Computed values

Q: What does DFT (PBE) give for K2SnAs2S6 (P-3, No. 147)?
A: The density is 3.03 g/cm³, the energy above competing phases is -14 meV/atom and the cohesive energy is 3.27 eV/atom.
In the lab, K2SnAs2S6 (phase not stated) shows a density of 3.18 g/cm³ (calculated from X-ray cell).

Task: estimate the evGW0 from r2SCAN result for KScSe2 (R-3m, No. 166).
Answer: least direct gap by evGW0 4.17 eV

Task: estimate the hybrid DFT (HSE06) result for BeZnSn2Sb4 (I-4, No. 82).
Answer: computed band gap 0.7 eV

Task: estimate the hybrid DFT (HSE06) result for Pb(OH)Cl (Pnma, No. 62).
Answer: computed band gap 4.4 eV